formula; symmetry; system; method; ⟨d_NN⟩ [angstrom]; minimum first-shell distance around Cu [angstrom]; first-shell Cu bond distance (max.) [angstrom]
WPt2Cu; P4/mmm; +1.5% biaxial strain in the (100) plane, other dimensions held; r2SCAN meta-GGA; 2.727; 2.718; 2.821